1. SrLaSi3 (Cmcm): PET-MAD-S 1.6 (machine-learned potential) unit cell volume (Z = 4) 474.5 Å³, volume per atom 23.72 Å³
2. BaZn2 (P6/mmm): LDA volume of the unit cell (3 atoms) 74.80 Å³
3. InNb2S4Sn (P-3m1): r2SCAN+rVV10 unit cell volume 325.8 Å³, number of formula units Z 2
4. Ti2Ni12AlGa (I4/mmm): r2SCAN+rVV10 volume of the unit cell (32 atoms) 354.2 Å³, volume per atom 11.07 Å³
5. CaCo2PSi (I4mm): HSE06 cell volume V (10 atoms) 139.4 Å³
6. palladium selenite (PdSeO3) (P21/m): r2SCAN+rVV10 unit-cell volume 150.1 Å³, number of atoms in the cell 10, volume per atom 15.01 Å³
7. FeNb14Ta (P4/mmm): r²SCAN unit cell volume 281.9 Å³, number of formula units Z 1, volume per atom 17.62 Å³
8. niobium(V) oxide (Nb2O5) (Pmmn): PBEsol unit cell volume 194.6 Å³, number of formula units Z 2, volume per atom 13.90 Å³
9. Ag2Cl3Na (I4/mmm): PBEsol unit-cell volume 247.7 Å³, number of formula units Z 2
10. ordered In0.5Ga0.5N (Cm): GFN1-xTB (tight binding) conventional cell volume 238.8 Å³, number of atoms in the cell 16, volume per atom 14.92 Å³
11. Be5Hf (P6/mmm): PBEsol+SOC unit-cell volume (Z = 1) 59.94 Å³
12. NbSe5V (Pnma): HSE06 unit cell volume (28 atoms) 912.7 Å³, volume per atom 32.59 Å³